Simulation summary

Q: What does r2SCAN meta-GGA give for KPdZrF7 [Pnna]?
A: The electric field gradient Vzz at K is 1.76 ×10²¹ V/m², the (Vxx − Vyy)/Vzz at the K site is 0.04, the K quadrupolar coupling magnitude is 2.56 MHz, the highest nuclear quadrupole resonance frequency of potassium is 1.28 MHz, the electric field gradient Vzz at Zr is 4.38 ×10²¹ V/m² and the (Vxx − Vyy)/Vzz at the Zr site is 0.93.

Task: estimate the r2SCAN meta-GGA result for Ti4ZnAl11 [P4mm].
Answer: electric field gradient Vzz at Zn 4.61 ×10²¹ V/m², (Vxx − Vyy)/Vzz at the Zn site 0.00, Zn quadrupolar coupling magnitude 13.6 MHz and highest nuclear quadrupole resonance frequency of zinc 4.08 MHz

Q: What does r2SCAN+rVV10 give for Sr2Sn2N [P21/m]?
A: The electric field gradient Vzz at N is 3.85 ×10²¹ V/m², the (Vxx − Vyy)/Vzz at the N site is 0.18, the N quadrupolar coupling magnitude is 1.90 MHz and the highest nuclear quadrupole resonance frequency of nitrogen is 1.51 MHz.

Q: What does r2SCAN meta-GGA give for Zr6Os7Ga16 [Fm-3m]?
A: The electric field gradient Vzz at Zr is 8.91 ×10²¹ V/m², the (Vxx − Vyy)/Vzz at the Zr site is 0.00, the Zr quadrupolar coupling magnitude is 37.9 MHz and the highest nuclear quadrupole resonance frequency of zirconium is 11.4 MHz.

Q: What does r2SCAN meta-GGA give for Y8Pd2Zn [C2/m]?
A: The electric field gradient Vzz at Pd is -11.2 ×10²¹ V/m², the (Vxx − Vyy)/Vzz at the Pd site is 0.44, the Pd quadrupolar coupling magnitude is 179 MHz, the highest nuclear quadrupole resonance frequency of palladium is 51.8 MHz, the electric field gradient Vzz at Zn is 1.13 ×10²¹ V/m² and the (Vxx − Vyy)/Vzz at the Zn site is 0.86.

Task: estimate the r2SCAN+rVV10 result for Y6Sb2AsSe3 [C2/m].
Answer: electric field gradient Vzz at Sb 1.73 ×10²¹ V/m², (Vxx − Vyy)/Vzz at the Sb site 0.47, Sb quadrupolar coupling magnitude 22.7 MHz, highest nuclear quadrupole resonance frequency of antimony 6.56 MHz, electric field gradient Vzz at As 1.78 ×10²¹ V/m² and (Vxx − Vyy)/Vzz at the As site 0.79

Task: estimate the r2SCAN meta-GGA result for LaFeSi2 [R-3m].
Answer: electric field gradient Vzz at La 1.87 ×10²¹ V/m², (Vxx − Vyy)/Vzz at the La site 0.13, La quadrupolar coupling magnitude 9.33 MHz, highest nuclear quadrupole resonance frequency of lanthanum 2.00 MHz, electric field gradient Vzz at Fe 5.56 ×10²¹ V/m² and (Vxx − Vyy)/Vzz at the Fe site 0.57

Task: estimate the r2SCAN meta-GGA result for MgZn17In [R3m].
Answer: electric field gradient Vzz at Mg 0.57 ×10²¹ V/m², (Vxx − Vyy)/Vzz at the Mg site 0.00, Mg quadrupolar coupling magnitude 2.77 MHz, highest nuclear quadrupole resonance frequency of magnesium 0.830 MHz, electric field gradient Vzz at In 6.21 ×10²¹ V/m² and (Vxx − Vyy)/Vzz at the In site 0.00

Q: What does r2SCAN meta-GGA give for Ag2Au5Ge2 [P-1]?
A: The electric field gradient Vzz at Ag is -3.82 ×10²¹ V/m², the (Vxx − Vyy)/Vzz at the Ag site is 0.27, the electric field gradient Vzz at Ge is -3.97 ×10²¹ V/m², the (Vxx − Vyy)/Vzz at the Ge site is 0.75, the Ge quadrupolar coupling magnitude is 18.8 MHz and the highest nuclear quadrupole resonance frequency of germanium is 2.99 MHz.

Q: What does r2SCAN+rVV10 give for C9H8N4O2S [P-1]?
A: The electric field gradient Vzz at S is 16.3 ×10²¹ V/m², the (Vxx − Vyy)/Vzz at the S site is 0.81, the S quadrupolar coupling magnitude is 27.3 MHz and the highest nuclear quadrupole resonance frequency of sulfur is 15.1 MHz.

Task: estimate the r2SCAN meta-GGA result for LaNi2Si [P63/mmc].
Answer: electric field gradient Vzz at La -17.6 ×10²¹ V/m², (Vxx − Vyy)/Vzz at the La site 0.00, La quadrupolar coupling magnitude 87.5 MHz, highest nuclear quadrupole resonance frequency of lanthanum 18.7 MHz, electric field gradient Vzz at Ni 5.06 ×10²¹ V/m² and (Vxx − Vyy)/Vzz at the Ni site 0.00

Q: What does r2SCAN meta-GGA give for ZnCrIrO6 [P42nm]?
A: The electric field gradient Vzz at Zn is 1.16 ×10²¹ V/m², the Zn quadrupolar coupling magnitude is 3.42 MHz, the highest nuclear quadrupole resonance frequency of zinc is 0.987 MHz, the electric field gradient Vzz at Cr is -2.71 ×10²¹ V/m² and the (Vxx − Vyy)/Vzz at the Cr site is 0.06.